Simulation summary

DFT (r2SCAN) run on Na2ReF6 (P42/mnm) finished: energy above hull (E_hull) = 0.0 meV/atom, E_coh = 4.37 eV/atom, D_calc = 4.54 g/cm³, E_form (SOC) = -2.703 eV/atom
DFT (r2SCAN) run on Li₂ScNpO₆ (R3, no. 146) finished: energy above hull (E_hull) = 67 meV/atom, E_coh = 5.70 eV/atom, D_calc = 5.75 g/cm³, E_form (SOC) = -2.887 eV/atom
DFT (r2SCAN) run on promethium(III) fluoride (I4/mmm, no. 139) (remark: 4f levels left out) finished: energy above hull (E_hull) = 186 meV/atom, D_calc = 7.43 g/cm³
r2SCAN+rVV10 run on C₉H₆Cl₄N₄O₂ (P1̄, no. 2) finished: energy above hull (E_hull) = 193 meV/atom, E_coh = 4.81 eV/atom, D_calc = 1.92 g/cm³
r2SCAN+rVV10 run on TlCu₂RuCl₈ (P1̄, no. 2) finished: energy above hull (E_hull) = 49 meV/atom, E_coh = 3.17 eV/atom, D_calc = 4.14 g/cm³, E_form (SOC) = -0.836 eV/atom
DFT (r2SCAN) run on ordered CsMg₀.₅Zn₀.₅F₃ (R3̄m, no. 166) finished: energy above hull (E_hull) = 10 meV/atom, E_coh = 4.12 eV/atom, D_calc = 4.91 g/cm³
r2SCAN+rVV10 run on Cs₂Au₂PaTe₄ (C2/m, no. 12) finished: energy above hull (E_hull) = 18 meV/atom, E_coh = 3.81 eV/atom, D_calc = 7.00 g/cm³, E_form (SOC) = -0.903 eV/atom
DFT (r2SCAN) run on SrCa3Si2 (Pmc21) finished: energy above hull (E_hull) = 6 meV/atom, E_coh = 3.44 eV/atom, D_calc = 2.52 g/cm³
r2SCAN+U run on BaCu₂F₆ (C2/m, no. 12) finished: energy above hull (E_hull) = 38 meV/atom, D_calc = 4.48 g/cm³
DFT (r2SCAN) run on K2TeO3 (P-3) finished: energy above hull (E_hull) = 0.0 meV/atom, E_coh = 3.72 eV/atom, D_calc = 3.49 g/cm³, E_form (SOC) = -1.626 eV/atom
r2SCAN+rVV10 run on Mg2Al2Se5 (P-3m1) finished: energy above hull (E_hull) = 17 meV/atom, E_coh = 3.94 eV/atom, D_calc = 3.97 g/cm³
r2SCAN+rVV10 run on C16H12N8S2 (P-1) finished: energy above hull (E_hull) = 275 meV/atom, E_coh = 5.06 eV/atom, D_calc = 1.65 g/cm³
r2SCAN+U run on Rb₂PuBr₆ (Fm3̄m, no. 225) finished: energy above hull (E_hull) = 0.0 meV/atom, D_calc = 4.48 g/cm³
DFT (r2SCAN) run on alpha-yttrium pyrosilicate (P1̄, no. 2) finished: energy above hull (E_hull) = 7 meV/atom, E_coh = 6.90 eV/atom, D_calc = 4.37 g/cm³ [lab value: density 4.18 g/cm³ (α, theoretical (X-ray) density)]
DFT (r2SCAN) run on CaSc₂TiO₆ (R3, no. 146) finished: energy above hull (E_hull) = 74 meV/atom, E_coh = 6.77 eV/atom, D_calc = 3.84 g/cm³
r2SCAN+rVV10 run on C₃H₅N₇O₂ (Cc, no. 9) finished: energy above hull (E_hull) = 392 meV/atom, E_coh = 4.42 eV/atom, D_calc = 1.80 g/cm³
r2SCAN+rVV10 run on Hg2In2PaI6 (C2/m) finished: energy above hull (E_hull) = 97 meV/atom, E_coh = 2.66 eV/atom, D_calc = 5.76 g/cm³, E_form (SOC) = -0.597 eV/atom
r2SCAN+U+rVV10 run on NaSrMnBr₅ (C2/c, no. 15) finished: energy above hull (E_hull) = 101 meV/atom, D_calc = 3.41 g/cm³
r2SCAN+rVV10 run on OsI₂F₂ (Cmmm, no. 65) finished: energy above hull (E_hull) = 0.0 meV/atom, E_coh = 3.61 eV/atom, D_calc = 6.86 g/cm³, E_form (SOC) = -0.949 eV/atom
r2SCAN+rVV10 run on Bi₄Sb₂S₉ (C2/c, no. 15) finished: energy above hull (E_hull) = 75 meV/atom, E_coh = 3.23 eV/atom, D_calc = 5.46 g/cm³, E_form (SOC) = -0.250 eV/atom
r2SCAN+rVV10 run on C12H18AgN5O3S (Pmn21) finished: energy above hull (E_hull) = 224 meV/atom, E_coh = 4.52 eV/atom, D_calc = 1.96 g/cm³
r2SCAN+U run on Cu₂NiPaO₆ (C2/c, no. 15) finished: energy above hull (E_hull) = 89 meV/atom, D_calc = 7.76 g/cm³, E_form (SOC) = -1.880 eV/atom
DFT (r2SCAN) run on barium pentafluoroaluminate (P2₁/c, no. 14) finished: energy above hull (E_hull) = 0.0 meV/atom, E_coh = 5.50 eV/atom, D_calc = 4.54 g/cm³ [lab value: BaAlF5 (α, orthorhombic, P212121): density 4.53 g/cm³ (powder)]
r2SCAN+rVV10 run on Ba₈As₅F (I4̄, no. 82) finished: energy above hull (E_hull) = 36 meV/atom, E_coh = 4.05 eV/atom, D_calc = 5.22 g/cm³
r2SCAN+rVV10 run on ordered Cs₀.₅K₀.₅NaSe (P4mm, no. 99) finished: energy above hull (E_hull) = 24 meV/atom, E_coh = 2.87 eV/atom, D_calc = 3.36 g/cm³
DFT (r2SCAN) run on Ba₄O₃F₂ (C2/m, no. 12) finished: energy above hull (E_hull) = 60 meV/atom, E_coh = 5.22 eV/atom, D_calc = 5.00 g/cm³
DFT (r2SCAN) run on Li₄CuNpO₆ (C2, no. 5) finished: energy above hull (E_hull) = 50 meV/atom, E_coh = 4.90 eV/atom, D_calc = 6.05 g/cm³, E_form (SOC) = -2.291 eV/atom
DFT (r2SCAN) run on NpPuO₅ (C2/c, no. 15) finished: energy above hull (E_hull) = 63 meV/atom, E_coh = 6.28 eV/atom, D_calc = 8.32 g/cm³, E_form (SOC) = -3.217 eV/atom
r2SCAN+U run on RbUTiO5 (C2/c) finished: energy above hull (E_hull) = 41 meV/atom, D_calc = 5.49 g/cm³
r2SCAN+U run on CuCoGaF₆ (P3̄1c, no. 163) finished: energy above hull (E_hull) = 122 meV/atom, D_calc = 4.71 g/cm³
r2SCAN+rVV10 run on C₄H₄ClN₃ (P2₁/c, no. 14) finished: energy above hull (E_hull) = 247 meV/atom, E_coh = 4.77 eV/atom, D_calc = 1.61 g/cm³
DFT (r2SCAN) run on Cs₃EuF₆ (R3̄m, no. 166) finished: energy above hull (E_hull) = 20 meV/atom, E_coh = 4.29 eV/atom, D_calc = 4.23 g/cm³